First-principles data

crystal  space group  functional  remark  result
Ba2MgAg7  P-4m2  DFT-r2SCAN  -  unit cell volume 252.2 Å³; number of atoms in the cell 10
spinel SnInCuS₄  Imma  DFT-r2SCAN  -  unit cell volume 582.4 Å³; number of atoms in the cell 28
NiNbP₂ (nickel niobium phosphide)  P6₃/mmc  HISS  -  volume of the conventional unit cell (8 atoms) 109.0 Å³
ZrCaGeO₅  P1̄  DFT-HSE06  -  cell volume 213.6 Å³; number of atoms in the cell 16
YBr  P-3m1  r²SCAN+D3(BJ)  -  unit cell volume 122.3 Å³; number of formula units Z 2
Au₂ScInO₄ (gold scandium indium oxide)  P3̄m1  DFT-HSE06  -  cell volume V (8 atoms) 114.2 Å³
Y₂CF₂  P3̄m1  DFT-PBEsol  -  unit cell volume 72.07 Å³; number of formula units Z 1
Zr₄NiAg intermetallic  P4/mcc  PET-OMat-S (machine-learned potential)  -  volume of the conventional unit cell 240.1 Å³; number of formula units Z 2; volume per atom 20.01 Å³
Cs₃SbAsI₉  P3m1  DFT-PBE  -  cell volume V 663.7 Å³; number of formula units Z 1
chalcopyrite magnesium silicon nitride  I4̄2d  PET-MAD-S 1.6 (machine-learned potential)  -  cell volume 169.1 Å³; number of formula units Z 4
Ba2CoO3  P4/nmm  r²SCAN+U  -  unit cell volume 207.5 Å³; number of atoms in the cell 12; volume per atom 17.29 Å³
NbRh₈ intermetallic  I4/mmm  SevenNet-l3i5 (machine-learned potential)  -  conventional cell volume 263.7 Å³; number of atoms in the cell 18
scheelite-type yttrium orthovanadate  -  DFT (LDA)  -  conventional cell volume (Z = 4) 268.2 Å³
PaOsSb (protactinium osmium antimonide)  F4̄3m  DFT-r2SCAN  -  conventional cell volume 284.8 Å³; number of formula units Z 4
Co₂PtPdCu₂ intermetallic  P4̄m2  MACE-MPA-0 (machine-learned potential)  -  volume of the conventional unit cell (6 atoms) 92.13 Å³
Co₈TiS₈ (cobalt titanium sulfide)  Fm3̄m  DFT-PBEsol  -  unit cell volume 959.5 Å³; number of formula units Z 4
Na₂La₂Zr₃O₁₀ (sodium lanthanum zirconium oxide)  I4/mmm  DFT-PBEsol  -  unit-cell volume (34 atoms) 489.9 Å³; volume per atom 14.41 Å³
KNbCl6  R3  r²SCAN+rVV10  -  volume of the conventional unit cell (hexagonal axes) 691.0 Å³; number of atoms in the cell 24
TiSnS₄ (titanium tin sulfide)  Imma  DFT-PBE  -  cell volume V 540.5 Å³; number of formula units Z 4
Zn₂PbPAs  P4mm  DFT-PBE  -  unit-cell volume 120.7 Å³; number of formula units Z 1
In₂GaP₃ (indium gallium phosphide)  P3m1  DFT-r2SCAN  -  volume of the conventional unit cell (6 atoms) 143.3 Å³
Y₃AlH (yttrium aluminum hydride)  Pm3̄m  DFT-r2SCAN  -  conventional cell volume 110.2 Å³; number of atoms in the cell 5; volume per atom 22.04 Å³
CdSn₃Se₄ (cadmium tin selenide)  P4/mmm  DFT-r2SCAN  -  cell volume V (Z = 1) 210.0 Å³
B27 iron monoboride  -  DFT-HSE06  doubtful  unit-cell volume (Z = 4) 70.81 Å³